Computed values

| compound | space group | functional | result |
|---|---|---|---|
| Mg14AlBi | Amm2 | r²SCAN | energy above the ground-state hull 60 meV atom⁻¹; cohesive energy 1.86 eV atom⁻¹; density of states at the Fermi level 0.34 per eV per atom; band-structure Sommerfeld coefficient γ_band 12.8 mJ/(mol K²); mass per unit volume 2.64 g/cm³; E_form (SOC) 0.013 eV atom⁻¹ |
| LaScGa | P4/nmm | r²SCAN | energy above the ground-state hull 0.0 meV atom⁻¹; cohesive energy 4.14 eV atom⁻¹; density of states at the Fermi level 0.36 per eV per atom; band-structure Sommerfeld coefficient γ_band 2.52 mJ/(mol K²); mass per unit volume 5.24 g/cm³ |
| Ce6BiS12 | R-3 | r²SCAN+rVV10 | energy above the ground-state hull 64 meV atom⁻¹; cohesive energy 5.40 eV atom⁻¹; density of states at the Fermi level 1.46 per eV per atom; band-structure Sommerfeld coefficient γ_band 65.2 mJ/(mol K²); mass per unit volume 4.83 g/cm³; E_form (SOC) -1.936 eV atom⁻¹ |
| Pd3SbO8 | R-3m | r²SCAN | energy above the ground-state hull 109 meV atom⁻¹; cohesive energy 3.78 eV atom⁻¹; density of states at the Fermi level 0.29 per eV per atom; band-structure Sommerfeld coefficient γ_band 8.2 mJ/(mol K²); mass per unit volume 5.80 g/cm³; E_form (SOC) -0.653 eV atom⁻¹ |
| ordered NiGa0.8Al0.2 | P4/mmm | r²SCAN | energy above the ground-state hull 31 meV atom⁻¹; cohesive energy 4.25 eV atom⁻¹; density of states at the Fermi level 0.40 per eV per atom; band-structure Sommerfeld coefficient γ_band 1.90 mJ/(mol K²); mass per unit volume 8.38 g/cm³ |
| ZrNiRhIn | F-43m | r²SCAN | energy above the ground-state hull 46 meV atom⁻¹; cohesive energy 5.14 eV atom⁻¹; density of states at the Fermi level 0.38 per eV per atom; band-structure Sommerfeld coefficient γ_band 3.60 mJ/(mol K²); mass per unit volume 9.35 g/cm³ |
| SrPdSi3 | I4mm | r²SCAN | energy above the ground-state hull 8 meV atom⁻¹; cohesive energy 4.51 eV atom⁻¹; density of states at the Fermi level 0.31 per eV per atom; band-structure Sommerfeld coefficient γ_band 3.70 mJ/(mol K²); mass per unit volume 4.97 g/cm³ |
| Tc6PdPt | P-6m2 | r²SCAN | energy above the ground-state hull 0.0 meV atom⁻¹; cohesive energy 6.12 eV atom⁻¹; density of states at the Fermi level 0.37 per eV per atom; band-structure Sommerfeld coefficient γ_band 6.96 mJ/(mol K²); mass per unit volume 12.89 g/cm³; E_form (SOC) -0.198 eV atom⁻¹ |
| NiAsF | P2/m | r²SCAN | energy above the ground-state hull 214 meV atom⁻¹; cohesive energy 3.85 eV atom⁻¹; density of states at the Fermi level 0.07 per eV per atom; band-structure Sommerfeld coefficient γ_band 0.45 mJ/(mol K²); mass per unit volume 5.92 g/cm³ |
| Ca8InN4 | I4/m | r²SCAN | energy above the ground-state hull 31 meV atom⁻¹; cohesive energy 3.80 eV atom⁻¹; density of states at the Fermi level 0.21 per eV per atom; band-structure Sommerfeld coefficient γ_band 6.6 mJ/(mol K²); mass per unit volume 2.92 g/cm³ |
| CrRhIr2 | Ama2 | r²SCAN | energy above the ground-state hull 34 meV atom⁻¹; cohesive energy 5.98 eV atom⁻¹; density of states at the Fermi level 0.85 per eV per atom; band-structure Sommerfeld coefficient γ_band 8.00 mJ/(mol K²); mass per unit volume 16.42 g/cm³; E_form (SOC) -0.188 eV atom⁻¹ |
| BaMg10Ag2 | Fmmm | r²SCAN | energy above the ground-state hull 38 meV atom⁻¹; cohesive energy 2.01 eV atom⁻¹; density of states at the Fermi level 0.57 per eV per atom; band-structure Sommerfeld coefficient γ_band 17.4 mJ/(mol K²); mass per unit volume 3.20 g/cm³ |
| Ba4GaGe3 | Pmm2 | r²SCAN | energy above the ground-state hull 21 meV atom⁻¹; cohesive energy 3.49 eV atom⁻¹; density of states at the Fermi level 0.32 per eV per atom; band-structure Sommerfeld coefficient γ_band 6.08 mJ/(mol K²); mass per unit volume 5.15 g/cm³ |
| ScPt2Cu | Pmmm | r²SCAN | energy above the ground-state hull 81 meV atom⁻¹; cohesive energy 5.69 eV atom⁻¹; density of states at the Fermi level 0.27 per eV per atom; band-structure Sommerfeld coefficient γ_band 2.60 mJ/(mol K²); mass per unit volume 13.54 g/cm³; E_form (SOC) -0.846 eV atom⁻¹ |
| LaHfIr | P4/nmm | r²SCAN | energy above the ground-state hull 0.0 meV atom⁻¹; cohesive energy 6.58 eV atom⁻¹; density of states at the Fermi level 1.14 per eV per atom; band-structure Sommerfeld coefficient γ_band 8.04 mJ/(mol K²); mass per unit volume 11.53 g/cm³; E_form (SOC) -0.780 eV atom⁻¹ |
| MgHfIrGa | F-43m | r²SCAN | energy above the ground-state hull 108 meV atom⁻¹; cohesive energy 5.10 eV atom⁻¹; density of states at the Fermi level 0.42 per eV per atom; band-structure Sommerfeld coefficient γ_band 3.96 mJ/(mol K²); mass per unit volume 11.56 g/cm³; E_form (SOC) -0.584 eV atom⁻¹ |
| Ni14AlSb | P4/mmm | r²SCAN | energy above the ground-state hull 45 meV atom⁻¹; cohesive energy 4.55 eV atom⁻¹; density of states at the Fermi level 1.12 per eV per atom; band-structure Sommerfeld coefficient γ_band 42.1 mJ/(mol K²); mass per unit volume 9.01 g/cm³; E_form (SOC) -0.092 eV atom⁻¹ |
| Pt3RhTe8 | C2/m | r²SCAN+rVV10 | energy above the ground-state hull 0.0 meV atom⁻¹; cohesive energy 4.14 eV atom⁻¹; density of states at the Fermi level 0.18 per eV per atom; band-structure Sommerfeld coefficient γ_band 5.3 mJ/(mol K²); mass per unit volume 9.54 g/cm³; E_form (SOC) -0.434 eV atom⁻¹ |
| Mg2ZrIr3 | Cmmm | r²SCAN | energy above the ground-state hull 0.0 meV atom⁻¹; cohesive energy 5.78 eV atom⁻¹; density of states at the Fermi level 0.25 per eV per atom; band-structure Sommerfeld coefficient γ_band 3.60 mJ/(mol K²); mass per unit volume 12.59 g/cm³; E_form (SOC) -0.673 eV atom⁻¹ |
| BaLa2Zn | P4/mmm | r²SCAN | energy above the ground-state hull 75 meV atom⁻¹; cohesive energy 2.95 eV atom⁻¹; density of states at the Fermi level 0.88 per eV per atom; band-structure Sommerfeld coefficient γ_band 8.28 mJ/(mol K²); mass per unit volume 5.24 g/cm³ |
| Mg3RhBi | Pmma | r²SCAN | energy above the ground-state hull 107 meV atom⁻¹; cohesive energy 2.85 eV atom⁻¹; density of states at the Fermi level 0.26 per eV per atom; band-structure Sommerfeld coefficient γ_band 3.05 mJ/(mol K²); mass per unit volume 5.90 g/cm³; E_form (SOC) -0.268 eV atom⁻¹ |
| CoPtSi4 | P4/mmm | r²SCAN | energy above the ground-state hull 0.0 meV atom⁻¹; cohesive energy 5.28 eV atom⁻¹; density of states at the Fermi level 0.20 per eV per atom; band-structure Sommerfeld coefficient γ_band 2.82 mJ/(mol K²); mass per unit volume 7.20 g/cm³; E_form (SOC) -0.435 eV atom⁻¹ |
| TlAmTe2 | R-3m | r²SCAN+rVV10 | energy above the ground-state hull 12 meV atom⁻¹; cohesive energy 3.52 eV atom⁻¹; density of states at the Fermi level 0.67 per eV per atom; band-structure Sommerfeld coefficient γ_band 6.36 mJ/(mol K²); mass per unit volume 8.30 g/cm³; E_form (SOC) -1.016 eV atom⁻¹ |
| Cs2CrPu2S6 | C2/m | r²SCAN+rVV10 | energy above the ground-state hull 48 meV atom⁻¹; cohesive energy 4.48 eV atom⁻¹; density of states at the Fermi level 0.59 per eV per atom; band-structure Sommerfeld coefficient γ_band 15.4 mJ/(mol K²); mass per unit volume 5.19 g/cm³ |